First-principles data

Q: What does MS-PBEl give for MgCu2SnS4 in P-42m (on the lattice of MgCu2SnSe4)?
A: The DOS within ~0.2 eV of EF is 0.205 states/eV per atom.

Q: What does HSE06 give for trigonal In1 Ni2 Pd1 Sb1 in P3m1, No. 156 (external pressure of 10 GPa)?
A: The DOS within ~0.2 eV of EF is 0.353 states/eV per atom.

Task: estimate the r2SCAN result for trigonal Al1 Ga2 N2 P1 in P3m1, No. 156 (external pressure of 10 GPa).
Answer: DOS within ~0.2 eV of EF 0.082 states/eV per atom

Q: What does vdW-DF-C09 give for cubic Au1 Hf1 Ni4 in F-43m, No. 216?
A: The DOS within ~0.2 eV of EF is 0.635 states/eV per atom.